First-principles data

- C$_{9}$H$_{16}$N$_{3}$O$_{2}$P in No. 4: r2SCAN+rVV10 elastic constant (C46) -0.1 GPa
- CsPrS$_{2}$ in No. 166, native sulfur interstitial, at the chemical potential limit most favorable to the defect: r2SCAN+rVV10 with HSE06 band edges formation energy with Fermi level at valence band top (charge +4) 0.66 eV, formation energy with Fermi level at valence band top (charge +3) 0.19 eV, formation energy with Fermi level at valence band top (charge +2) -0.06 eV, formation energy with Fermi level at valence band top (charge +1) 0.72 eV, formation energy with Fermi level at valence band top (charge 0) 1.21 eV, formation energy with Fermi level at valence band top (charge -2) 6.72 eV
- I4/mmm In(101) contact on P$\bar{3}$m1 Ho$_{2}$O$_{2}$Se(0001): r2SCAN+rVV10 with HSE06 band edges (remark: this method failed a lab check: a barrier's change between two metals on one substrate; 4f levels left out) electron barrier 1.37 eV, hole barrier 1.60 eV
- P$\bar{3}$m1 Ta$_{2}$C(0001) on Fm$\bar{3}$m KF(100): r2SCAN+rVV10 shortest distance across 2.19 Å, interface dipole 4.49 eV